At the r2SCAN meta-GGA level, Cu2 K1 P2 Th1 (P-3m1) shows a colour CIELAB (L*) of 64, a colour CIELAB (a*) of 3, a colour CIELAB (b*) of 0.00 and a colour CIELAB (C*) of 3.
At the r2SCAN meta-GGA level, Al2 Pd3 (I4/mmm) shows a colour CIELAB (L*) of 83, a colour CIELAB (a*) of 2, a colour CIELAB (b*) of 22 and a colour CIELAB (C*) of 22.
At the r2SCAN meta-GGA level, La5PdGe2 (Pbam) shows a colour CIELAB (L*) of 76, a colour CIELAB (a*) of 2, a colour CIELAB (b*) of 2 and a colour CIELAB (C*) of 3.
At the r2SCAN meta-GGA level, Pd3Sb (Pmmn) shows a colour CIELAB (L*) of 78, a colour CIELAB (a*) of 0.00, a colour CIELAB (b*) of 7 and a colour CIELAB (C*) of 7.